Simulation summary

crystal  space group  method  lowest ω$_{opt}$(Γ) (< 0 if imaginary) [cm⁻¹]
Ba$_3$SnTi$_2$O$_9$  P$\bar{3}$m1  SevenNet-0 (machine-learned potential)  -106.5